- fluorite-type CoSi$_{2}$: DFT (r2SCAN) longitudinal sound velocity 7.75 km s⁻¹, shear wave velocity 3.96 km s⁻¹, T$_{D}$ 565 K; vs lab value: Debye temperature = 520 K (calorimetric, low-temperature specific heat)